compound  space group  functional  result
monoclinic Cr2Ge4MgO12  C2  hybrid DFT (HSE06)  calculated least direct gap 4.44 eV
triclinic BiMnNbO5  P-1  hybrid DFT (HSE06)  calculated least direct gap 3.77 eV; calculated band gap with spin-orbit coupling 3.48 eV
orthorhombic Bi3Cl4O4Y  Pmm2  r²SCAN+rVV10  calculated least direct gap 3.22 eV; calculated band gap with spin-orbit coupling 2.78 eV
monoclinic Ga3O5Sc  C2/m  hybrid DFT (HSE06)  calculated least direct gap 3.96 eV; density 4.61 g/cm³; energy above competing phases 28 meV/atom